DFT results

r²SCAN run on monoclinic Mn2Pd8Sn in C2/m finished: volume of the unit cell = 336.8 Å³, number of formula units Z = 2
HSE run on Ca4Sb2O9 in P-3c1 finished: volume of the unit cell (Z = 2) = 408.0 Å³
r²SCAN run on cubic Mn3GaN in Pm-3m finished: volume of the conventional unit cell (Z = 1) = 63.25 Å³, volume per atom = 12.65 Å³
HSE run on orthorhombic Na2AgPO4 in Pmn2_1 finished: unit-cell volume = 222.6 Å³, number of atoms in the cell = 16, volume per atom = 13.91 Å³